Computed values

Formula	Space group	System	Method	Remark	Result
MoV2B6	P6/mmm	-	DFT-r2SCAN	-	formation energy -0.60 eV/atom
NiSi on Si(001), with segregated Se	-	-	DFT-r2SCAN	-	interface energy 1.30 J/m²
PdFe$_4$V	F$\bar{4}$3m	-	r2SCAN + spin-orbit coupling	-	orbital moments (spins along a, V) -0.031 μB; orbital moments (spins along a, Fe) 0.041 μB; orbital moments (spins along a, Pd) 0.037 μB
HfFe	Pm-3m	-	DFT-r2SCAN	-	colour CIELAB (L*) 74; colour CIELAB (a*) 4; colour CIELAB (b*) -3; colour CIELAB (C*) 5
AlGaO$_3$	R32	-	DFT-r2SCAN	signs depend on the cell's orientation	electrons' part of the Pockels coefficient (r11) 0.13 pm/V; electrons' part of the Pockels coefficient (r41) 0.00 pm/V
BiBa$_4$SbO	I4mm	n-type conduction	r2SCAN + spin-orbit coupling	The undoped crystal's own electrons and holes change the coefficient by 10 μV/K or more up to 10¹⁸ per cm³ at 900 K, and the second set's often at heavier doping and lower temperature too. Those values hang on the gap, and on giving electrons and holes the same relaxation time. r2SCAN usually makes a gap too narrow. HSE06 gives these bands a gap of 0.70 eV	highest power factor over relaxation time (with a coefficient of at least 100 microvolt per K, 300 K) 2.4 ×10¹⁰ W/(m K² s); highest power factor over relaxation time (with a coefficient of at least 100 microvolt per K, 600 K) 6.5 ×10¹⁰ W/(m K² s)
B2 ZnRh	-	-	TM	-	volume 13.2 Å³/atom
interface of In$_{0.25}$Al$_{0.75}$As$_{0.3125}$P$_{0.6875}$ with AlGaAs (Al content 56.25%) (substrate: GaAs(001))	-	-	HSE06 + spin-orbit coupling	-	electron barrier from the first layer into the second 0.307 eV; hole barrier from the first layer into the second -0.379 eV; theoretical first layer's gap 2.029 eV; theoretical second layer's gap 1.956 eV
wurtzite silicon carbide	-	vacancy on the C sublattice (V$_\text{C}$)	r2SCAN with HSE06 band edges	-	transition level above valence band (+2/+1) 1.66 eV; transition level below conduction band (+2/+1) 1.50 eV; transition level above valence band (+1/0) 1.89 eV; transition level below conduction band (+1/0) 1.27 eV; transition level above valence band (0/-1) 2.66 eV; transition level below conduction band (0/-1) 0.50 eV
Ce$_3$Ba$_2$S$_8$	C2/m	-	r2SCAN + spin-orbit coupling	-	r2SCAN gap with the coupling 1.27 eV
Ba$_2$RbCl$_5$	Immm	-	r2SCAN+rVV10	-	electron density of states mass 0.94 m_e; effective density of conduction states at 300 K 2.3e+19 per cm³; distance to the next conduction band 0.08 eV; hole mass 20 m_e; hole density of states mass 13 m_e; effective density of valence states at 300 K 1.2e+21 per cm³
Ga$_9$Rh$_2$	P2$_1$/c	-	DFT-r2SCAN	-	elastic constant (C11) 188 GPa; elastic constant (C12) 69.0 GPa; elastic constant (C13) 39.2 GPa; elastic constant (C22) 180 GPa; elastic constant (C23) 76.1 GPa; elastic constant (C33) 175 GPa
Fe$_3$YBa$_2$O$_8$	P4/mmm	-	r2SCAN+U	-	bulk over shear modulus 1.92; longitudinal sound speed 6.38 km/s; transverse sound speed 3.53 km/s; mean sound speed 3.94 km/s; Debye temperature 498 K; minimum lattice thermal conductivity 1.4 W/(m K)
ZnGe$_2$F$_6$	C2/c	holes	HSE06 + spin-orbit coupling	-	Seebeck coefficient at 900 K (doping 1e+18 per cm³) 715 μV/K; Seebeck coefficient at 900 K (doping 1e+19 per cm³) 517 μV/K; Seebeck coefficient at 900 K (doping 1e+20 per cm³) 320 μV/K; Seebeck coefficient at 900 K (doping 1e+21 per cm³) 136 μV/K
Sr4FeRuO8	Cmmm	at 300 K	r2SCAN+U	-	median free path (heat carriers) 24 nm; median speed (heat carriers) 3.3 km/s; median lifetime (heat carriers) 7.8 ps
Sn$_8$PtCu	C222	-	DFT (LDA)	-	density of states within about 0.2 eV of the Fermi level 0.395 states/eV per atom
RuLaCa$_2$Ba	P4/mmm	-	DFT-r2SCAN	-	mean Bader charge (Ba) 0.58 e; mean Bader charge (Ca) 1.00 e; mean Bader charge (La) 0.59 e; mean Bader charge (Ru) -3.05 e
Ag8InGa2	C2/m	-	DFT-r2SCAN	-	bulk modulus 94 GPa
MgPd5In4	P4/mmm	-	DFT-r2SCAN	-	absorption of a small sphere in water (400 to 700 nm) 33 μm²/μm³; absorption of a small sphere in water (700 to 1350 nm) 2.0 μm²/μm³
huntite-type erbium aluminum borate	-	-	DFT-HSE06	4f levels left out	theoretical band gap 7.58 eV
amorphous Dy$_{0.9}$Ta$_{0.1}$O$_{0.97}$N$_{0.42}$ gate dielectric on GaN	-	-	r2SCAN with hybrid band edges	a learned potential made the glass; 4f levels left out	hole barrier -0.435 eV
ZnRhRuTa(111)	F$\bar{4}$3m	top layer Zn, then Rh	DFT-r2SCAN	-	work function 4.69 eV
BeCa$_2$H$_2$F$_4$(114)	I$\bar{4}$2m	-	r2SCAN+rVV10	-	surface energy 0.41 J/m2
SmLa$_2$Rb$_3$S$_6$	C2/m	-	r2SCAN+rVV10	4f levels left out	energy above hull 2 meV/atom; density 4.10 g/cm³